{"formula": "Nb5VIn2", "sg": "I4/mmm, tetragonal", "xc": "GGA-PBEsol", "volume [Å^3/atom]": 17.8}
{"formula": "MgZn7O8", "sg": "P3m1", "xc": "r²SCAN", "pressure derivative of the highest mode frequency [cm-1/GPa]": 5.5, "Grüneisen parameter of the highest-frequency mode": 1.46, "smallest Gruneisen parameter of phonon modes at 50 cm-1 and above": -1.9, "B [GPa]": 147}
{"formula": "CuZn(110)/LaGaO3(100) interface", "xc": "r2SCAN+rVV10", "interface spacing [Å]": 2.43}
{"formula": "LuCuS2", "sg": "P3m1, trigonal", "xc": "r²SCAN", "shortest Cu–S bond length [Å]": 2.28, "shortest Lu–S bond length [Å]": 2.62}
{"formula": "TiTa5Ir2", "sg": "P-4m2, tetragonal", "xc": "r²SCAN", "formation energy from the elements [eV/atom]": -0.57}
{"formula": "Zr3SiO8", "sg": "I-42m", "case": "interstitial H", "xc": "r2SCAN with HSE06 band edges", "transition level ε(+/-) measured from the VBM [eV]": 4.13, "transition level ε(+/-) measured down from the CBM [eV]": 1.52}
{"formula": "ZrTa2AlC2", "sg": "P6_3/mmc, hexagonal", "xc": "r²SCAN", "interband ε2 at 3 eV": 17, "interband ε2 at 5 eV": 9.9}
{"formula": "Ca5Al2P6", "sg": "Pbam", "xc": "r²SCAN", "mean on-site interatomic force constant (IFC) for Ca [N/m]": 84, "mean on-site interatomic force constant (IFC) for Al [N/m]": 148, "mean on-site interatomic force constant (IFC) for P [N/m]": 125}
{"formula": "amorphous Si0.86Ca0.14O1.24N0.41", "xc": "r2SCAN+rVV10", "remark": "a learned potential made the glass", "k_min(300 K) in the Cahill-Pohl model [W m-1 K-1]": 1.2, "high-temperature minimum thermal conductivity (Cahill model) [W m-1 K-1]": 1.4, "longitudinal wave velocity [km/s]": 6.58, "shear-wave velocity VS [km/s]": 3.81}
{"formula": "ordered Sc0.625Ga0.375N", "sg": "P4mm, tetragonal", "case": "on the lattice of Sc5Al3N8", "xc": "r2SCAN+D3(BJ)-ATM", "calculated direct band gap [eV]": 0.711}
{"formula": "Rb2PdF3Cl", "sg": "Amm2", "case": "on the lattice of K2PdF3Cl", "xc": "SevenNet-0 (machine-learned potential)", "Voigt–Reuss–Hill shear modulus [GPa]": 12.21, "Hill Young's modulus EH [GPa]": 32.27, "νH": 0.322, "polycrystalline longitudinal sound velocity [km/s]": 3.335, "aggregate shear-wave velocity VS [km/s]": 1.710, "θD from the mean sound velocity [K]": 206.7}
{"formula": "AlInN2(010) [Pmc2_1] [wurtzite (10-10)]/Ga2O3(01-12) [R-3c]", "xc": "r2SCAN+rVV10 with HSE06 band edges", "VBO (film − the substrate) [eV]": 1.74, "CBO (film − the substrate) [eV]": -0.379}
{"formula": "Ni2MnTe6", "sg": "C2/m, monoclinic", "xc": "r2SCAN+rVV10", "zz component of the Ni electric-field-gradient tensor in its principal axis system [×10²¹ V/m²]": 0.87, "nickel electric field gradient (EFG) asymmetry parameter": 0.33, "Ni quadrupolar coupling constant CQ (absolute value) [MHz]": 3.40, "highest Ni NQR frequency [MHz]": 1.73, "zz component of the Mn electric-field-gradient tensor in its principal axis system [×10²¹ V/m²]": -0.87, "manganese electric field gradient (EFG) asymmetry parameter": 0.26}
{"formula": "SrNi3", "sg": "R-3m, rhombohedral", "xc": "SevenNet-l3i5 (machine-learned potential)", "formation energy from the elements [eV/atom]": -0.04}
{"formula": "LaSn2", "sg": "Cmmm, orthorhombic", "xc": "PBEsol + SOC", "temperature coefficient of resistivity at room temperature [% per K]": 0.34, "ρ(77 K) [μΩ·cm]": 8.0, "ρ_wire (8 nm, 300 K, best of three axes) [μΩ·cm]": 46, "current-weighted MFP at room temperature [nm]": 5.0, "Drude momentum relaxation time at room temperature [fs]": 7.7, "electronic heat conductivity λe at room temperature by the Wiedemann–Franz–Lorenz law [W m-1 K-1]": 20}
{"formula": "C8H8S4", "sg": "P21/c", "xc": "r2SCAN+rVV10", "average volume of carbon atoms by Bader partitioning [Å³]": 10.0, "average volume of hydrogen atoms by Bader partitioning [Å³]": 6.7, "average volume of sulfur atoms by Bader partitioning [Å³]": 25.1}